Computed values

compound, space group, method, result
HfNi₄Ga₃, P4/mmm, r2SCAN, "electrons per atom (filled shells, Ga 4p) 2.5; band centre from the Fermi level (filled shells, Ga 4p) -4.22 eV"
Rh₂CuSb, Fm-3m, r2SCAN, "electrons per atom (filled shells, Sb 5p) 3.2; band centre from the Fermi level (filled shells, Sb 5p) -5.46 eV"
CaLaGa, P6₃/mmc, r2SCAN, "electrons per atom (filled shells, Ga 4p) 2.6; band centre from the Fermi level (filled shells, Ga 4p) -1.19 eV"
Zr₃GeO₈, I-42m, r2SCAN, "electrons per atom (filled shells, Zr 4d) 1.7; band centre from the valence band top (filled shells, Zr 4d) -3.20 eV; electrons per atom (filled shells, Ge 4s) 0.6; band centre from the valence band top (filled shells, Ge 4s) -7.03 eV; electrons per atom (filled shells, Ge 4p) 0.9; band centre from the valence band top (filled shells, Ge 4p) -4.25 eV"
Y₃RhIr₂In₃, P-62m, r2SCAN, "electrons per atom (filled shells, In 5s) 1.1; band centre from the Fermi level (filled shells, In 5s) -6.09 eV; electrons per atom (filled shells, In 5p) 2.1; band centre from the Fermi level (filled shells, In 5p) -2.81 eV"
MgPd₆Sb, P4/mmm, r2SCAN, "electrons per atom (filled shells, Pd 4d) 9.4; band centre from the Fermi level (filled shells, Pd 4d) -2.63 eV; electrons per atom (filled shells, Sb 5s) 1.6; band centre from the Fermi level (filled shells, Sb 5s) -9.70 eV; electrons per atom (filled shells, Sb 5p) 3.0; band centre from the Fermi level (filled shells, Sb 5p) -4.91 eV"
SrGa₂Si₂, I4/mmm, r2SCAN, "electrons per atom (filled shells, Ga 4s) 1.3; band centre from the Fermi level (filled shells, Ga 4s) -6.30 eV; electrons per atom (filled shells, Ga 4p) 2.2; band centre from the Fermi level (filled shells, Ga 4p) -4.07 eV; electrons per atom (filled shells, Si 3p) 3.0; band centre from the Fermi level (filled shells, Si 3p) -4.01 eV"
La3Ir7Ga2, R-3m, r2SCAN, "electrons per atom (filled shells, Ga 4s) 1.1; band centre from the Fermi level (filled shells, Ga 4s) -7.38 eV; electrons per atom (filled shells, Ga 4p) 2.1; band centre from the Fermi level (filled shells, Ga 4p) -4.07 eV"
ScNiRhIr, Pmmm, r2SCAN, "electrons per atom (filled shells, Sc 3d) 1.9; band centre from the Fermi level (filled shells, Sc 3d) -2.71 eV; electrons per atom (filled shells, Ni 3d) 8.8; band centre from the Fermi level (filled shells, Ni 3d) -1.79 eV; electrons per atom (filled shells, Rh 4d) 8.3; band centre from the Fermi level (filled shells, Rh 4d) -2.69 eV"
BaPdZnIn₂, P4/nmm, r2SCAN, "electrons per atom (filled shells, In 5s) 1.4; band centre from the Fermi level (filled shells, In 5s) -5.40 eV; electrons per atom (filled shells, In 5p) 2.5; band centre from the Fermi level (filled shells, In 5p) -2.17 eV"
Gd3AlC, Pm-3m, r2SCAN, "electrons per atom (filled shells, C 2p) 3.2; band centre from the Fermi level (filled shells, C 2p) -1.72 eV"
Bi6ZrO12, R-3, r2SCAN, "electrons per atom (filled shells, O 2p) 5.0; band centre from the Fermi level (filled shells, O 2p) -2.59 eV"
Lu3Ru, Pnma, r2SCAN, "electrons per atom (filled shells, Lu 5d) 2.0; band centre from the Fermi level (filled shells, Lu 5d) -1.89 eV; electrons per atom (filled shells, Lu 4f) 14; band centre from the Fermi level (filled shells, Lu 4f) -4.92 eV; electrons per atom (filled shells, Ru 4d) 7.6; band centre from the Fermi level (filled shells, Ru 4d) -2.22 eV"
Sc₄Hf₂Al₃N₃, C2/c, r2SCAN, "electrons per atom (filled shells, N 2p) 4.1; band centre from the Fermi level (filled shells, N 2p) -4.59 eV"
BaPd₆In₁₂, R-3m, r2SCAN, "electrons per atom (filled shells, Ba 5p) 6.0; band centre from the Fermi level (filled shells, Ba 5p) -14.58 eV; electrons per atom (filled shells, Pd 4d) 9.3; band centre from the Fermi level (filled shells, Pd 4d) -3.50 eV; electrons per atom (filled shells, In 5s) 1.1; band centre from the Fermi level (filled shells, In 5s) -5.77 eV"
K₇ZrP₄, Pmn2₁, r2SCAN+rVV10, "electrons per atom (filled shells, K 3p) 6.0; band centre from the Fermi level (filled shells, K 3p) -14.41 eV; electrons per atom (filled shells, Zr 4d) 2.9; electrons per atom (filled shells, P 3p) 4.4; band centre from the Fermi level (filled shells, P 3p) -0.93 eV"